We ran r²SCAN on Zn₁₆Al₁₃ (space group I-43m) and found that its E_hull is 103 meV atom⁻¹, its E_coh per atom is 2.32 eV per atom, its electronic density of states at the Fermi level N(EF) is 0.26 per eV per atom, its unrenormalised electronic heat capacity coefficient is 17.4 mJ/(mol K²) and its mass per unit volume is 5.06 g/cm^3.

We ran r²SCAN on CaYCu2Ga4 (space group Amm2) and found that its E_hull is 41 meV atom⁻¹, its E_coh per atom is 3.66 eV per atom, its electronic density of states at the Fermi level N(EF) is 0.25 per eV per atom, its unrenormalised electronic heat capacity coefficient is 4.72 mJ/(mol K²) and its mass per unit volume is 6.26 g/cm^3.

When MoNiSi (space group P2₁/m) is calculated with r²SCAN, the E_hull is 59 meV atom⁻¹, the E_coh per atom is 5.44 eV per atom, the electronic density of states at the Fermi level N(EF) is 0.73 per eV per atom, the unrenormalised electronic heat capacity coefficient is 5.16 mJ/(mol K²) and the mass per unit volume is 8.04 g/cm^3.

We ran r²SCAN on Ba₂ZnIn₂ (space group C2/m) and found that its E_hull is 57 meV atom⁻¹, its E_coh per atom is 2.52 eV per atom, its electronic density of states at the Fermi level N(EF) is 0.68 per eV per atom, its unrenormalised electronic heat capacity coefficient is 8.05 mJ/(mol K²) and its mass per unit volume is 5.57 g/cm^3.

We ran r²SCAN on Nb₅Sn (space group Cmmm) and found that its E_hull is 28 meV atom⁻¹, its E_coh per atom is 6.03 eV per atom, its electronic density of states at the Fermi level N(EF) is 0.82 per eV per atom, its unrenormalised electronic heat capacity coefficient is 11.64 mJ/(mol K²), its mass per unit volume is 8.72 g/cm^3 and its ΔEf with SOC is -0.124 eV per atom.

We ran r²SCAN on Y₃Zr₃TaN₈ (space group R-3m) and found that its E_hull is 41 meV atom⁻¹, its E_coh per atom is 6.86 eV per atom, its electronic density of states at the Fermi level N(EF) is 0.16 per eV per atom, its unrenormalised electronic heat capacity coefficient is 5.7 mJ/(mol K²), its mass per unit volume is 6.82 g/cm^3 and its ΔEf with SOC is -1.817 eV per atom.

We ran r²SCAN on Y₅ON₄ (space group Immm) and found that its E_hull is 5 meV atom⁻¹, its E_coh per atom is 6.51 eV per atom, its electronic density of states at the Fermi level N(EF) is 0.14 per eV per atom, its unrenormalised electronic heat capacity coefficient is 3.2 mJ/(mol K²) and its mass per unit volume is 5.93 g/cm^3.

We ran r²SCAN on Y₆P₂TeSe₃ (space group C2/m) and found that its E_hull is 27 meV atom⁻¹, its E_coh per atom is 5.39 eV per atom, its electronic density of states at the Fermi level N(EF) is 0.28 per eV per atom, its unrenormalised electronic heat capacity coefficient is 7.8 mJ/(mol K²), its mass per unit volume is 5.41 g/cm^3 and its ΔEf with SOC is -1.943 eV per atom.

When BaLa4Mn5O15 (space group C2/m) is calculated with r2SCAN+U, the E_hull is 11 meV atom⁻¹, the electronic density of states at the Fermi level N(EF) is 0.08 per eV per atom, the unrenormalised electronic heat capacity coefficient is 4.8 mJ/(mol K²) and the mass per unit volume is 6.71 g/cm^3.

When La₅Te₆ (space group C2/m) is calculated with r2SCAN+rVV10, the E_hull is 13 meV atom⁻¹, the E_coh per atom is 5.14 eV per atom, the electronic density of states at the Fermi level N(EF) is 0.53 per eV per atom, the unrenormalised electronic heat capacity coefficient is 13.9 mJ/(mol K²), the mass per unit volume is 6.09 g/cm^3 and the ΔEf with SOC is -1.842 eV per atom.

When Y₅In₂Bi₂ (space group Cmce) is calculated with r2SCAN+rVV10, the E_hull is 0.0 meV atom⁻¹, the E_coh per atom is 4.43 eV per atom, the electronic density of states at the Fermi level N(EF) is 0.40 per eV per atom, the unrenormalised electronic heat capacity coefficient is 8.55 mJ/(mol K²), the mass per unit volume is 6.92 g/cm^3 and the ΔEf with SOC is -0.849 eV per atom.

When Sc₂HfCuAu₂Zn₃ (space group Amm2) is calculated with r²SCAN, the E_hull is 17 meV atom⁻¹, the E_coh per atom is 3.80 eV per atom, the electronic density of states at the Fermi level N(EF) is 0.64 per eV per atom, the unrenormalised electronic heat capacity coefficient is 13.50 mJ/(mol K²), the mass per unit volume is 9.85 g/cm^3 and the ΔEf with SOC is -0.542 eV per atom.

We ran r²SCAN on RbK2Cu2F7 (space group I4/mmm) and found that its E_hull is 27 meV atom⁻¹, its E_coh per atom is 3.82 eV per atom, its electronic density of states at the Fermi level N(EF) is 0.16 per eV per atom, its unrenormalised electronic heat capacity coefficient is 4.6 mJ/(mol K²) and its mass per unit volume is 4.04 g/cm^3.

We ran r²SCAN on Zr₃Ti₂Rh₃ (space group Immm) and found that its E_hull is 94 meV atom⁻¹, its E_coh per atom is 5.97 eV per atom, its electronic density of states at the Fermi level N(EF) is 0.78 per eV per atom, its unrenormalised electronic heat capacity coefficient is 14.72 mJ/(mol K²) and its mass per unit volume is 8.05 g/cm^3.

When NbRhIr₄ (space group Cmmm) is calculated with r²SCAN, the E_hull is 64 meV atom⁻¹, the E_coh per atom is 7.13 eV per atom, the electronic density of states at the Fermi level N(EF) is 0.62 per eV per atom, the unrenormalised electronic heat capacity coefficient is 8.76 mJ/(mol K²), the mass per unit volume is 18.31 g/cm^3 and the ΔEf with SOC is -0.405 eV per atom.

When La₃RhPd₂In₂Sn (space group Amm2) is calculated with r²SCAN, the E_hull is 8 meV atom⁻¹, the E_coh per atom is 4.62 eV per atom, the electronic density of states at the Fermi level N(EF) is 0.70 per eV per atom, the unrenormalised electronic heat capacity coefficient is 14.76 mJ/(mol K²), the mass per unit volume is 8.37 g/cm^3 and the ΔEf with SOC is -0.901 eV per atom.